{"compound": "monoclinic Na₂YBiO₄", "space_group": "#10", "system": "at 2.5 gigapascals", "method": "GGA-PBEsol", "lowest zone-center optical phonon frequency (negative if imaginary) [1/cm]": 77.11, "average high-frequency dielectric constant": 4.550, "mean long-wavelength refractive index": 2.133}
{"compound": "trigonal VMn₃In₂C₂", "space_group": "#156", "method": "GGA-PBEsol", "lowest zone-center optical phonon frequency (negative if imaginary) [1/cm]": 68.78}
{"compound": "trigonal NaInSnF₆", "space_group": "#149", "method": "GGA-PBEsol", "lowest zone-center optical phonon frequency (negative if imaginary) [1/cm]": 51.16}
{"compound": "rhombohedral In₂Ga₅P₃Sb₄", "space_group": "#160", "method": "PET-OMat-S (machine-learned potential)", "lowest zone-center optical phonon frequency (negative if imaginary) [1/cm]": 27.25}
{"compound": "monoclinic AlIn₃NP₃", "space_group": "#8", "system": "strained +3.6% in shear between [100] and [010]", "method": "r²SCAN", "lowest zone-center optical phonon frequency (negative if imaginary) [1/cm]": 57.19}
{"compound": "Ga3Al2AsSb4", "space_group": "Imm2", "system": "+1.5% uniaxial strain along [010], other dimensions held", "method": "GGA-PBEsol", "lowest zone-center optical phonon frequency (negative if imaginary) [1/cm]": 44.83}
{"compound": "tetragonal Ir₂Si₃", "space_group": "#116", "method": "MACE-MPA-0 (machine-learned potential)", "lowest zone-center optical phonon frequency (negative if imaginary) [1/cm]": -55.17}
{"compound": "Pt2Pd3", "space_group": "I4/mmm", "method": "HSE", "lowest zone-center optical phonon frequency (negative if imaginary) [1/cm]": 63.25}